{"compound": "RbV3Sb5", "space_group": "P6/mmm", "method": "r2SCAN+rVV10", "mass density [g/cc]": 5.93, "ΔE vs. competing phases [meV/atom]": 5, "cohesive energy (E_coh) [eV per atom]": 3.61, "electronic density of states at the Fermi level N(EF) [per eV per atom]": 0.33}
{"compound": "potassium nickel fluoride KNi2F5", "space_group": "C2/m", "method": "r2SCAN+rVV10", "mass density [g/cc]": 4.25, "ΔE vs. competing phases [meV/atom]": 96, "cohesive energy (E_coh) [eV per atom]": 4.33}
{"compound": "Tb2RuIn", "space_group": "Fm-3m", "method": "r2SCAN", "mass density [g/cc]": 9.67, "ΔE vs. competing phases [meV/atom]": 134, "electronic density of states at the Fermi level N(EF) [per eV per atom]": 0.52}
{"compound": "sodium chromium oxide Na2CrO4", "space_group": "Cmcm", "method": "r2SCAN", "mass density [g/cc]": 2.84, "cohesive energy (E_coh) [eV per atom]": 4.49, "observed": "density 2.723 g/cm³ (given as specific gravity), cohesive energy 2950.1 kJ/mol (enthalpy of atomisation at 298 K)"}
{"compound": "sodalite-type LaB3C3", "method": "r2SCAN", "mass density [g/cc]": 5.81, "cohesive energy (E_coh) [eV per atom]": 6.61}
{"compound": "LiSrAlF6 (LiSAF)", "method": "r2SCAN+rVV10", "mass density [g/cc]": 3.48, "ΔE vs. competing phases [meV/atom]": 7, "cohesive energy (E_coh) [eV per atom]": 5.30, "observed": "density 3.45 g/cm³ (trigonal, 300 K)"}
{"compound": "tetragonal BaC2", "method": "r2SCAN", "mass density [g/cc]": 3.86, "cohesive energy (E_coh) [eV per atom]": 5.84, "observed": "density 3.895 g/cm³ (tetragonal, X-ray)"}
{"compound": "sodium silver oxide NaAgO", "space_group": "I4/mmm", "method": "r2SCAN", "mass density [g/cc]": 4.77, "ΔE vs. competing phases [meV/atom]": -37, "cohesive energy (E_coh) [eV per atom]": 3.17}
{"compound": "Ag2MnV2O8", "space_group": "Cm", "method": "r2SCAN+U", "mass density [g/cc]": 4.88, "ΔE vs. competing phases [meV/atom]": 31}
{"compound": "intermetallic ZrHg2", "space_group": "I4/mmm", "method": "r2SCAN+rVV10", "mass density [g/cc]": 13.00, "cohesive energy (E_coh) [eV per atom]": 2.69, "electronic density of states at the Fermi level N(EF) [per eV per atom]": 0.532}
{"compound": "thallium gadolinium bromide TlGdBr6", "space_group": "F222", "method": "r2SCAN+rVV10", "mass density [g/cc]": 3.82, "ΔE vs. competing phases [meV/atom]": 74, "cohesive energy (E_coh) [eV per atom]": 3.22}
{"compound": "Cs2SbBr2Cl4", "space_group": "P4/mmm", "method": "r2SCAN+rVV10", "mass density [g/cc]": 3.97, "ΔE vs. competing phases [meV/atom]": 2, "cohesive energy (E_coh) [eV per atom]": 2.97, "electronic density of states at the Fermi level N(EF) [per eV per atom]": 0.29}